Simulation summary

When SnO2 (P42/mnm) is measured, the thermal conductivity is 0.311 W/(cm K) (ceramic, 315 K, 98 wt% SnO2, bulk density 6.5 g/cm3).
Task: estimate the Boltzmann equation in r2SCAN result for rutile SnO2 (temperature: 300, grain: 20).
Answer: mean lattice thermal conductivity at 300 K by the Boltzmann equation in r2SCAN 46.12 W/(m K), lattice thermal conductivity in its worst direction at 300 K by the Boltzmann equation in r2SCAN 39.24 W/(m K), ratio of the best direction's lattice thermal conductivity to the worst's at 300 K by the Boltzmann equation in r2SCAN 1.53, mean width of the phonons, as a share of their frequency, at 300 K by the Boltzmann equation in r2SCAN 0.67 %, share of the lattice thermal conductivity that is tunnelling between modes at 300 K by the Boltzmann equation in r2SCAN 0.33 % and mean lattice thermal conductivity in r2SCAN at 300 K in grains of 20 nm 12.1 W/(m K)

Task: estimate the Boltzmann equation in r2SCAN result for delafossite LuAgO2 (temperature: 300).
Answer: mean lattice thermal conductivity at 300 K by the Boltzmann equation in r2SCAN 12.15 W/(m K), lattice thermal conductivity in r2SCAN at 300 K in the worst direction 11.4 W/(m K), ratio of the best direction's lattice thermal conductivity to the worst's at 300 K by the Boltzmann equation in r2SCAN 1.18, mean width of the phonons, as a share of their frequency, at 300 K by the Boltzmann equation in r2SCAN 2.29 % and share of the lattice thermal conductivity that is tunnelling between modes at 300 K by the Boltzmann equation in r2SCAN 0.86 %